| Formula | Symmetry | Method | Absorption of a small sphere in water (400 to 700 nm) [μm²/μm³] | Absorption of a small sphere in water (700 to 1350 nm) [μm²/μm³] |
|---|---|---|---|---|
| orthorhombic SrMg5Pt2 | No. 71 | r²SCAN | 30 | 4.3 |
| La2Sc4Si3O2 | I4/mmm | r²SCAN | 15 | 6.2 |
| monoclinic KAu3Si2 | No. 12 | r²SCAN | 14 | 3.1 |
| orthorhombic TiIr2Al8 | No. 71 | r²SCAN | 11 | 4.6 |
| tetragonal LaNiCN | No. 129 | r²SCAN | 14 | 15 |
| tetragonal ZrZnAl2 | No. 123 | r²SCAN | 12 | 7.5 |
| hexagonal YbCuBi | No. 186 | r²SCAN | 8.4 | 4.5 |
| tetragonal YNb2Ga4 | No. 139 | r²SCAN | 11 | 6.2 |
| monoclinic Ba2Sn3Ge2 | No. 12 | r²SCAN | 12 | 5.3 |
| LaPdCuAu | R3m | r²SCAN | 19 | 5.6 |
| LaMgNi4 | F-43m | r²SCAN | 19 | 4.6 |
| La3Au5Zn6 | Immm | r²SCAN | 22 | 4.4 |